Computed values

## ZrCuGeAs [P4/nmm]
r2SCAN results
reflectance (450 nm): 52 %
reflectance (550 nm): 57 %
reflectance (633 nm): 59 %
reflectance (650 nm): 59 %

## Zr2TaNbGe2 [Immm]
r2SCAN results
states at the Fermi level per eV per atom of its element (Zr 4d): 0.52
states at the Fermi level per eV per atom of its element (Ta 5d): 0.55
states at the Fermi level per eV per atom of its element (Nb 4d): 0.49
states at the Fermi level per eV per atom of its element (Ge 4s): 0.005
states at the Fermi level per eV per atom of its element (Ge 4p): 0.11

## Ca2MgPt3 [R-3m]
r2SCAN results
unscreened plasma energy of free electrons: 4.29 eV
least unscreened plasma energy over polarisations: 4.02 eV
lowest plasmon: 9.02 eV
plasmonic quality −ε1/ε2 at 633 nm: 0.07
sunlight absorbed by an opaque piece: 40 %

## HoRuSi2 [P2_1/m], (100) facet
r2SCAN results
work function: 3.2 eV

## Rb2SiO3 [Cmcm]
HSE06 results
calculated least direct gap: 5.17 eV
density: 3.67 g/cm³
energy above competing phases: 30 meV/atom

## BiSbTe [Pnma]
HSE06 with spin–orbit coupling results
undoped Seebeck coefficient (c, 300 K): 32 μV/K
undoped Seebeck coefficient (c, 600 K): 35 μV/K
undoped Seebeck coefficient (c, 900 K): 20 μV/K

## SrAu2InGa [P4/nmm]
r2SCAN results
colour CIELAB (L*): 87
colour CIELAB (a*): -1
colour CIELAB (b*): 4
colour CIELAB (C*): 4

## Ti4PdCu [P4/mmm]
r2SCAN results
unscreened plasma energy of free electrons: 3.18 eV
least unscreened plasma energy over polarisations: 2.68 eV
lowest plasmon: 11.88 eV
plasmonic quality −ε1/ε2 at 633 nm: 0.11
sunlight absorbed by an opaque piece: 40 %
daylight through a 10 nm film: 16 %